DFT results

AlBN2 (P-4m2), +3% (001) biaxial strain by PBEsol on HSE06 bands + spin-orbit coupling -> electron mobility at 300 K (mean over directions) 488.8 cm²/(V s), electron mobility at 300 K (in the strained plane, on average) 565.5 cm²/(V s), electron mobility at 300 K (normal to the strained plane) 335.5 cm²/(V s), hole mobility at 300 K (mean over directions) 48.39 cm²/(V s), hole mobility at 300 K (in the strained plane, on average) 51.43 cm²/(V s), hole mobility at 300 K (normal to the strained plane) 42.30 cm²/(V s)
RbBiS2 (R-3m) by PBEsol on HSE06 bands + spin-orbit coupling -> electron mobility at 300 K (mean over directions) 67.59 cm²/(V s), electron mobility at 300 K (in the basal plane) 90.64 cm²/(V s), electron mobility at 300 K (along c) 21.49 cm²/(V s)
GaInN2 (P-4m2), uniaxial strain ε = +2.4% along [001] by PBEsol on HSE06 bands + spin-orbit coupling -> electron mobility at 300 K (mean over directions) 2917 cm²/(V s), electron mobility at 300 K (along the stress) 2720 cm²/(V s), electron mobility at 300 K (across the stress, on average) 3016 cm²/(V s), hole mobility at 300 K (mean over directions) 122.6 cm²/(V s), hole mobility at 300 K (along the stress) 107.5 cm²/(V s), hole mobility at 300 K (across the stress, on average) 130.2 cm²/(V s)
InNaSe2 (R-3m) by PBEsol on HSE06 bands + spin-orbit coupling -> electron mobility at 300 K (mean over directions) 78.70 cm²/(V s), electron mobility at 300 K (in the basal plane) 86.62 cm²/(V s), electron mobility at 300 K (along c) 62.85 cm²/(V s), hole mobility at 300 K (mean over directions) 10.45 cm²/(V s), hole mobility at 300 K (in the basal plane) 14.56 cm²/(V s), hole mobility at 300 K (along c) 2.241 cm²/(V s)
InBPSb (R3m), -1.5% biaxial strain in the (0001) plane by PBEsol on HSE06 bands + spin-orbit coupling -> electron mobility at 300 K (mean over directions) 258.0 cm²/(V s), electron mobility at 300 K (in the strained plane, on average) 211.5 cm²/(V s), electron mobility at 300 K (normal to the strained plane) 350.9 cm²/(V s), hole mobility at 300 K (mean over directions) 909.1 cm²/(V s), hole mobility at 300 K (in the strained plane, on average) 1190 cm²/(V s), hole mobility at 300 K (normal to the strained plane) 346.7 cm²/(V s)
HgMgS2 (P-4m2), uniaxial strain ε = -2% along [001] by PBEsol on HSE06 bands + spin-orbit coupling -> electron mobility at 300 K (mean over directions) 213.7 cm²/(V s), electron mobility at 300 K (along the stress) 211.6 cm²/(V s), electron mobility at 300 K (across the stress, on average) 214.8 cm²/(V s)
AlGaP2 (P3m1) by PBEsol on HSE06 bands + spin-orbit coupling -> electron mobility at 300 K (mean over directions) 405.1 cm²/(V s), electron mobility at 300 K (in the basal plane) 395.7 cm²/(V s), electron mobility at 300 K (along c) 423.9 cm²/(V s), hole mobility at 300 K (mean over directions) 166.3 cm²/(V s), hole mobility at 300 K (in the basal plane) 191.2 cm²/(V s), hole mobility at 300 K (along c) 116.5 cm²/(V s)
rock-salt CaSe (Fm-3m), uniaxial strain ε = +0.75% along [001] by PBEsol on HSE06 bands + spin-orbit coupling -> electron mobility at 300 K (mean over directions) 72.78 cm²/(V s), electron mobility at 300 K (along the stress) 73.77 cm²/(V s), electron mobility at 300 K (across the stress, on average) 72.28 cm²/(V s), hole mobility at 300 K (mean over directions) 42.78 cm²/(V s), hole mobility at 300 K (along the stress) 41.06 cm²/(V s), hole mobility at 300 K (across the stress, on average) 43.65 cm²/(V s)
c-BP, pressure: 10 GPa by PBEsol on HSE06 bands + spin-orbit coupling -> electron mobility at 300 K (mean over directions) 1250 cm²/(V s), hole mobility at 300 K (mean over directions) 932.6 cm²/(V s) [lab value: BP (sphalerite, F-43m) at ambient pressure: hole mobility = 70 cm²/(V s) (300 K, low-temperature form); BP (zincblende, F-43m) at ambient pressure: electron mobility = 40 cm²/(V s) (300 K, approximate)]
ZnO by PBEsol on HSE06 bands + spin-orbit coupling -> electron mobility at 300 K (mean over directions) 316.2 cm²/(V s), electron mobility at 300 K (in the basal plane) 340.7 cm²/(V s), electron mobility at 300 K (along c) 267.1 cm²/(V s), electron mobility at 300 K (in the strained plane, on average) 340.7 cm²/(V s), electron mobility at 300 K (normal to the strained plane) 267.1 cm²/(V s) [lab value: electron mobility = 200 cm²/(V s) (adamantine, 300 K, Hall mobility), electron mobility = 150 cm²/(V s) (in the basal plane), electron mobility = 96 cm²/(V s) (hexagonal, single crystal, 6.6e+17 carriers per cm³, along c, Hall mobility, hydrothermal, n-type)]
rock-salt SrSe, uniaxial strain ε = -0.75% along [001] by PBEsol on HSE06 bands + spin-orbit coupling -> electron mobility at 300 K (mean over directions) 54.59 cm²/(V s), electron mobility at 300 K (along the stress) 53.29 cm²/(V s), electron mobility at 300 K (across the stress, on average) 55.23 cm²/(V s)
cubic ZnS, uniaxial strain ε = +0.75% along [111] by PBEsol on HSE06 bands + spin-orbit coupling -> electron mobility at 300 K (mean over directions) 455.4 cm²/(V s), electron mobility at 300 K (along the stress) 465.0 cm²/(V s), electron mobility at 300 K (across the stress, on average) 450.6 cm²/(V s), hole mobility at 300 K (mean over directions) 49.16 cm²/(V s), hole mobility at 300 K (along the stress) 31.05 cm²/(V s), hole mobility at 300 K (across the stress, on average) 58.21 cm²/(V s) [lab value: unstrained ZnS (zincblende, F-43m): electron mobility = 0.014 m²/(V s) (293 K); unstrained ZnS (β, zincblende, F-43m): hole mobility = 10 cm²/(V s)]
InSc2N3 (I4/mmm) by PBEsol on HSE06 bands + spin-orbit coupling -> electron mobility at 300 K (mean over directions) 312.6 cm²/(V s), electron mobility at 300 K (in the basal plane) 468.7 cm²/(V s), electron mobility at 300 K (along c) 0.315 cm²/(V s), electron mobility at 300 K (along the stress) 0.315 cm²/(V s), electron mobility at 300 K (across the stress, on average) 468.7 cm²/(V s), hole mobility at 300 K (along c) 2.332 cm²/(V s)
TiSiC2 (P-4m2) by PBEsol on HSE06 bands + spin-orbit coupling (remark: doubtful) -> electron mobility at 300 K (mean over directions) 739.5 cm²/(V s), electron mobility at 300 K (in the basal plane) 458.2 cm²/(V s), electron mobility at 300 K (in the strained plane, on average) 880.1 cm²/(V s), electron mobility at 300 K (normal to the strained plane) 458.2 cm²/(V s)
AlBAs2 (R3m) by PBEsol on HSE06 bands + spin-orbit coupling -> electron mobility at 300 K (mean over directions) 385.3 cm²/(V s), electron mobility at 300 K (in the basal plane) 353.1 cm²/(V s), electron mobility at 300 K (along c) 449.7 cm²/(V s)
BAlP2 (P3m1) by PBEsol on HSE06 bands + spin-orbit coupling -> electron mobility at 300 K (mean over directions) 605.9 cm²/(V s), electron mobility at 300 K (in the basal plane) 542.0 cm²/(V s), electron mobility at 300 K (along c) 733.6 cm²/(V s), hole mobility at 300 K (mean over directions) 271.6 cm²/(V s), hole mobility at 300 K (in the basal plane) 331.6 cm²/(V s), hole mobility at 300 K (along c) 151.5 cm²/(V s)
rutile GeO2 (P42/mnm), +0.75% biaxial strain in the (001) plane by PBEsol on HSE06 bands + spin-orbit coupling -> electron mobility at 300 K (mean over directions) 379.3 cm²/(V s), electron mobility at 300 K (in the strained plane, on average) 335.4 cm²/(V s), electron mobility at 300 K (normal to the strained plane) 467.2 cm²/(V s)
zinc-blende GaSb (F-43m) by PBEsol on HSE06 bands + spin-orbit coupling -> electron mobility at 300 K (mean over directions) 34380 cm²/(V s), electron mobility at 300 K (along the stress) 34380 cm²/(V s), electron mobility at 300 K (across the stress, on average) 34380 cm²/(V s), hole mobility at 300 K (mean over directions) 935.3 cm²/(V s), hole mobility at 300 K (along the stress) 935.3 cm²/(V s), hole mobility at 300 K (across the stress, on average) 935.3 cm²/(V s) [lab value: electron mobility = 4000 cm²/(V s) (ZnS type), hole mobility = 680 cm²/(V s) (300 K, drift mobility, purest material)]